First-principles data

compound  symmetry  functional  result
Sc2NiCu3  R-3m  r²SCAN  cell volume V (hexagonal axes, 18 atoms) 259.0 Å³
V5CoGe2  P-4m2  GGA-PBEsol  cell volume V 100.5 Å³; number of atoms in the cell 8; volume per atom 12.56 Å³
monoclinic Na₂LaSbTeS₃  Pm  HSE  cell volume V 211.5 Å³; number of atoms in the cell 8
tetragonal MnF₄ (manganese(IV) fluoride)  P4̄2₁m  r2SCAN+U  cell volume V (Z = 2) 117.7 Å³
trigonal terbium aluminum germanide (TbAl₂Ge₂)  P3̄m1  GGA-PBEsol  cell volume V (Z = 1) 102.0 Å³
rock salt gallium monotelluride  -  r²SCAN  cell volume V (Z = 4) 201.5 Å³; volume per atom 25.18 Å³
rhombohedral strontium uranium nitride (SrUN₂)  R3̄m  r²SCAN  cell volume V (hexagonal axes, Z = 3) 199.2 Å³
trigonal InSiCN  P3m1  HSE  cell volume V 50.06 Å³; number of formula units Z 1; volume per atom 12.52 Å³
rhombohedral yttrium indium gallium nitride (Y₂In₂GaN₅)  R3̄m  MS-PBEl  cell volume V (hexagonal axes) 388.1 Å³; number of formula units Z 3; volume per atom 12.94 Å³
Ti2Ru3Ni2Al3  P4mm  PET-OMat-S (machine-learned potential)  cell volume V 135.0 Å³; number of formula units Z 1; volume per atom 13.50 Å³
cubic indium tantalum fluoride (InTaF₆)  Fm3̄m  SevenNet-l3i5 (machine-learned potential)  cell volume V 798.2 Å³; number of atoms in the cell 32
orthorhombic strontium yttrium iridium carbide (SrYIr₄C₄)  F222  GGA-PBEsol  cell volume V (Z = 4) 562.9 Å³
cubic WO₃ (tungstia)  Pm3̄m  PET-OMAD-S (machine-learned potential)  cell volume V 55.13 Å³; number of atoms in the cell 4
orthorhombic intermetallic DyRuNi  Imma  GGA-PBEsol  cell volume V (12 atoms) 189.6 Å³
cubic intermetallic CuSn₂  Fm3̄m  r2SCAN+SOC  cell volume V 265.4 Å³; number of atoms in the cell 12
Ag3Zn  P63/mmc  r²SCAN  cell volume V (8 atoms) 131.6 Å³
hexagonal intermetallic ScZnIn  P6₃mc  GGA-PBEsol  cell volume V 116.9 Å³; number of formula units Z 2
orthorhombic intermetallic CoIr₃  Pmmm  GGA-PBEsol  cell volume V (Z = 1) 52.87 Å³
CuScSiSe4  I-4  r2SCAN+rVV10  cell volume V (14 atoms) 335.7 Å³
monoclinic Tl₂PbI₃Cl  Cm  AM05  cell volume V 624.8 Å³; number of atoms in the cell 14; volume per atom 44.63 Å³
trigonal InGaSSe  P3̄m1  PBE+D3(BJ)  cell volume V 201.9 Å³; number of atoms in the cell 8
GeAs  I4mm  r2SCAN+rVV10  cell volume V 80.44 Å³; number of atoms in the cell 4
rhombohedral SrHf₄(PO₄)₆  R3̄  r²SCAN  cell volume V (hexagonal axes) 1525 Å³; number of formula units Z 3; volume per atom 14.52 Å³
monoclinic cesium indium plutonium bromide (Cs₂InPuBr₆)  P2₁/c  r2SCAN+U  cell volume V 833.2 Å³; number of atoms in the cell 20
monoclinic intermetallic RhZn₄Ga  C2/c  r²SCAN  cell volume V 343.4 Å³; number of formula units Z 4
cubic FrKScAgCl₆  F4̄3m  TPSS  cell volume V 1160 Å³; number of formula units Z 4
tetragonal Ti₂Rh₂CoCuAl₂  P4̄m2  r²SCAN  cell volume V 108.7 Å³; number of atoms in the cell 8
SnSiO4  P21  GGA-PBE  cell volume V 180.2 Å³; number of formula units Z 2
YRhAu2  I-4m2  r²SCAN  cell volume V 146.7 Å³; number of formula units Z 2
orthorhombic ordered Mg₀.₂₅Cd₀.₇₅Te  Fmm2  HSE  cell volume V (32 atoms) 1117 Å³
monoclinic gallium scandium oxide (GaScO₃)  Cm  MACE-MPA-0 (machine-learned potential)  cell volume V (20 atoms) 234.3 Å³
orthorhombic Bi₂SO₆  Cmce  MACE-MPA-0 (machine-learned potential)  cell volume V (Z = 4) 443.6 Å³; volume per atom 12.32 Å³